Simulation summary

r2SCAN+rVV10 predicts that Ni(111)/B-terminated MgB2(0001) has a spacing of 1.64 Å. DFT-r2SCAN predicts that BeZnGe2As4 (I-42m) (at 600 K) has a frequency below which heat is carried (50%) of 53 cm-1 and a frequency below which heat is carried (90%) of 112 cm-1. DFT-r2SCAN gives Ti4V2Ga3 (C2/m) a mean Bader charge (Ti) of 0.80 e, a mean Bader charge (V) of 0.24 e and a mean Bader charge (Ga) of -1.22 e. r2SCAN+rVV10 predicts that ordered Sn0.5Ge0.5Te0.5Se0.5 (Pmn21) (temperature: 300) has a lattice thermal conductivity in its best direction at 300 K by the Boltzmann equation in r2SCAN of 4.42 W/(m K), a mean lattice thermal conductivity with one isotope of each element at 300 K by the Boltzmann equation in r2SCAN of 2.49 W/(m K), a share of the heat-carrying phonons' scattering that is by four-phonon collisions at 300 K by the Boltzmann equation in r2SCAN of 16.0 %, a free path beyond which half of the heat is carried at 300 K by the Boltzmann equation in r2SCAN of 17.9 nm, a lattice thermal conductivity along a at 300 K by the Boltzmann equation in r2SCAN of 4.42 W/(m K) and a lattice thermal conductivity along b at 300 K by the Boltzmann equation in r2SCAN of 0.77 W/(m K). DFT-r2SCAN predicts that Sr2SiS4 (Ama2) (remark: doubtful) has an electron effective mass of 0.67 m_e. DFT-r2SCAN predicts that Sr3P2 (strontium phosphide) (P-3m1) (remark: doubtful: it relaxed to a cell whose proportions differ from the given one's by over 8%) has a calculated band gap of 1.6 eV. OFR2 predicts that ScTiPd6 (P4/mmm) ((001) in-plane biaxial strain of -1%) has a calculated band gap of 0.0 eV. DFT-r2SCAN gives TaRu2 (Pnma) an interband ε2 (0.5 eV) of 84, an interband ε2 (0.75 eV) of 53, an interband ε2 (1 eV) of 42, an interband ε2 (1.25 eV) of 38, an interband ε2 (1.5 eV) of 32 and an interband ε2 (2 eV) of 33. r2SCAN+rVV10 with HSE06 band edges gives cubic K3AuO(100) contacted by tetragonal Nb3Si(100) (remark: this method failed a lab check: a barrier's change between two metals on one substrate) a hole barrier of 1.44 eV. DFT-r2SCAN predicts that Fe2NiPt3 (Cmmm) has a permittivity at 633 nm (ε1) of -2.6 and a permittivity at 633 nm (ε2) of 30. r2SCAN+SOC predicts that SnFe3Ge2 (P6/mmm) has a density of states within about 0.2 eV of the Fermi level of 0.535 states/eV per atom, a largest spin moment on one atom of 2.373 μB and a largest orbital moment on one atom, in size of 0.056 μB. r2SCAN+rVV10 gives C12H12MnN10O2 (P21/c) an electron effective mass of 3.00 m_e. DFT-r2SCAN gives Fe2NbIn (P4/mmm) a largest spin moment within a sphere of 2.54 μB and a best other order less best altermagnet of -126 meV per magnetic atom. r2SCAN+rVV10 predicts that In2SiSeS2 (P-1) has a calculated layer band gap of 2.36 eV and a calculated layer least direct gap of 2.41 eV. r2SCAN+SOC predicts that hole carriers in Sr2ZnSbP (Cmc21) (remark: The undoped crystal's own electrons and holes change the coefficient by 10 μV/K or more up to 10¹⁸ per cm³ at 600 K and up to 10¹⁹ at 900 K, and the second set's often at heavier doping and lower temperature too. Those values hang on the gap, and on giving electrons and holes the same relaxation time. r2SCAN usually makes a gap too narrow. HSE06 gives these bands a gap of 0.62 eV) has a Seebeck coefficient at 900 K (doping 1e+18 per cm³) of 115 μV/K, a Seebeck coefficient at 900 K (doping 1e+19 per cm³) of 213 μV/K and a Seebeck coefficient at 900 K (doping 1e+20 per cm³) of 137 μV/K. DFT (LDA) gives CaCd3ZnTe5 (R3m) (remark: doubtful: it includes the strain energy of another functional's geometry) a formation energy of -0.5 eV/atom. r2SCAN with HSE06 band edges gives the point defect N_S in wurtz-kesterite copper zinc silicon sulfide (crystallographic site 2a located at 0.16, 0.17, 0.5) (remark: further charges may be stable) a zero phonon line (electron capture at charge 0) of 2.34 eV, a relaxation energy (electron capture at charge 0) of 0.16 eV, a mean phonon energy (electron capture at charge 0) of 55 meV, a lower bound on the Huang Rhys factor (electron capture at charge 0) of 2.9, a classical barrier to nonradiative capture (electron capture at charge 0) of 7.51 eV and an emission peak if radiative (electron capture at charge 0) of 2.18 eV. DFT-r2SCAN predicts that Zr3IrGa3Ge2 (P-62m) has a shear modulus of 24.7 GPa, a Young's modulus of 69.8 GPa, a Poisson ratio of 0.42, a density of 8.74 g/cm³, a hydrostatic bulk modulus of 137 GPa and a universal anisotropy index of 4.8. DFT (LDA) gives the point defect B_Si (next to 2 Ge and 2 Si) in Ge2Si (C2) (1 out of 16) a calculated widest gap near the Fermi level of 0.658 eV and a calculated gap between filled and empty levels of 0.000 eV. a fit to the RPA's screening (on r2SCAN's bands) gives Ga8Al7BiAs8P8 (P1) an inverse range of the screening of 1.19 Å⁻¹. PBEsol+DMFT predicts that SrMg2Co4Si4 (I-42m) (at a pressure of 5 GPa) has a largest lasting moment of a d shell in the paramagnet of 0.092 μB, a largest instantaneous moment of a d shell of 1.326 μB and a mass enhancement of the quasiparticles of 1.204. DFT-r2SCAN predicts that HfAu2Zn (P4/mmm) has a nearest neighbours (Au–Zn) of 2.74 Å and a nearest neighbours (Hf–Au) of 2.93 Å. r2SCAN+SOC gives HfO(SO4) (Pnma) a valence spin splitting of 0.00 meV, a valence spin splitting coefficient α of 0.00 eV Å, a conduction spin splitting of 0.00 meV and a conduction spin splitting coefficient α of 0.00 eV Å. r2SCAN+rVV10 predicts that LiCSO3F3 (lithium triflate) (P21/c) has an exfoliation energy of 10.1 meV/Å², an exfoliation energy of 13 meV/atom, a layer ionisation energy of 8.21 eV and a layer electron affinity of 0.81 eV. r2SCAN+SOC predicts that Fe2Ni9Pd (P4/mmm) has a spin magnetisation of 1.11 T. DFT-r2SCAN gives Cs2ReClF6 (C2/m) an effective density of valence states at 300 K of 1.4e+21 per cm³, a distance to the next valence band of its spin of 0.00 eV and a distance to the valence top of the other spin of 0.33 eV. PET-OMat-S (machine-learned potential) gives Hf4Mo (R-3m) (remark: without LO-TO splitting) a highest zone-center phonon of 198 cm-1. r2SCAN+rVV10 predicts that FeTa2S6 (C2/m) has a plasma frequency of 1.57 eV, a rms Fermi velocity of 3.74 ×10⁵ m/s, a resistivity times mean free path of 81.6 ×10⁻¹⁶ Ω m², a lowest plasma frequency of 0.26 eV, a highest plasma frequency of 2.63 eV and a resistivity times mean free path along best axis of 29.6 ×10⁻¹⁶ Ω m². MACE-MPA-0 (machine-learned potential) predicts that AgSeO4 (P-1) has a lowest optical phonon at the zone centre (negative if imaginary) of 58.14 cm⁻¹. r2SCAN+rVV10 predicts that amorphous Sn80In12W8 oxide (remark: a learned potential made the glass) has a density of 6.67 g/cm³. DFT-r2SCAN gives Ca2Pt7ZnP3 (I-4m2) a plasma frequency of 2.41 eV, a rms Fermi velocity of 3.57 ×10⁵ m/s, a resistivity times mean free path of 33.3 ×10⁻¹⁶ Ω m², a lowest plasma frequency of 1.23 eV, a highest plasma frequency of 2.82 eV and a resistivity times mean free path along best axis of 24.8 ×10⁻¹⁶ Ω m². r2SCAN+rVV10 gives CaIrBi2 (P4/nmm) a volume of 25 Å³/atom.